Simulation summary

Crystal & Symmetry & Functional & Remark & Result \\
\hline
3R-LaCuO$_2$ & - & DFT (PBEsol) & - & unit-cell volume (hexagonal axes, 12 atoms) 213.5 Å³; volume per atom 17.79 Å³ \\
Sc4Zr3As3 & P63mc & DFT (PBE) & - & unit cell volume (20 atoms) 413.6 Å³ \\
ordered Zn$_2$Ga$_{0.5}$Al$_{0.5}$AsSe$_2$ & C222 & r2SCAN meta-GGA & - & unit cell volume (48 atoms) 1096 Å³ \\
SbOBr & P4/nmm & vdW-DF2 & - & unit cell volume 134.9 Å³; number of atoms in the cell 6 \\
Bi$_2$Se$_3$ & R$\bar{3}$m & DFT (PBEsol) & - & conventional cell volume (hexagonal axes, Z = 3) 397.1 Å³ \\
Co2PtNiAl2 & P-4m2 & HISS & doubtful & conventional cell volume 91.28 Å³; number of atoms in the cell 6 \\
K$_2$PaNpS$_4$ & P2/m & r2SCAN+rVV10 & - & unit cell volume 210.6 Å³; number of formula units Z 1; volume per atom 26.32 Å³ \\
CoPt$_3$Ni$_2$ & C2/m & MACE-MPA-0 (machine-learned potential) & - & unit cell volume 162.4 Å³; number of atoms in the cell 12; volume per atom 13.53 Å³ \\
AlCoNi & I4mm & DFT (PBEsol) & - & cell volume V (Z = 2) 66.85 Å³ \\
Pb$_3$CdBi & P2$_1$/m & BEEF-vdW & - & cell volume V (10 atoms) 321.7 Å³; volume per atom 32.17 Å³ \\
SrMgPtGe$_2$ & I$\bar{4}$m2 & r2SCAN+D3(BJ)-ATM & - & unit cell volume 202.2 Å³; number of formula units Z 2 \\
CuRuO2 & R-3m & DFT-LDA & - & cell volume (hexagonal axes, Z = 3) 124.6 Å³; volume per atom 10.38 Å³ \\
Pd$_2$Ag$_2$Al & Fmmm & r2SCAN meta-GGA & - & cell volume (20 atoms) 310.0 Å³ \\
HfNb$_5$C$_4$ & C2/m & r2SCAN meta-GGA & - & cell volume V (Z = 2) 267.2 Å³ \\
AgTiO$_2$ & Cmc2$_1$ & r2SCAN+U & - & conventional cell volume 2011 Å³; number of atoms in the cell 160 \\
Li$_2$SnN$_2$ & P$\bar{3}$m1 & HSE06 hybrid DFT & - & volume of the unit cell (Z = 1) 49.30 Å³ \\
Nb3Si2 & P4/mbm & rMS-RPBEl & - & unit cell volume 158.6 Å³; number of formula units Z 2; volume per atom 15.86 Å³ \\
Al$_4$P$_2$AsSb & P3m1 & r2SCAN+rVV10 & - & cell volume 184.2 Å³; number of formula units Z 1 \\
alpha-quartz SiO$_2$ & - & DFT-LDA & - & unit cell volume (9 atoms) 105.8 Å³; volume per atom 11.76 Å³ \\
Hg$_2$SnGeAs$_4$ & I$\bar{4}$ & r2SCAN+rVV10 & - & unit-cell volume 424.6 Å³; number of formula units Z 2; volume per atom 26.54 Å³ \\
Zr$_6$NiAu$_2$ & P$\bar{6}$2m & r2SCAN meta-GGA & - & unit cell volume (Z = 1) 182.5 Å³; volume per atom 20.28 Å³ \\
Ag$_2$InSbSe$_4$ & Fmmm & SevenNet-0 (machine-learned potential) & - & unit-cell volume 754.4 Å³; number of formula units Z 4 \\
MnSe & R$\bar{3}$m & DFT (PBEsol) & - & cell volume (hexagonal axes) 111.5 Å³; number of atoms in the cell 6 \\
Sn3Se4 & R-3m & optB86b-vdW & - & unit-cell volume (hexagonal axes) 560.1 Å³; number of atoms in the cell 21 \\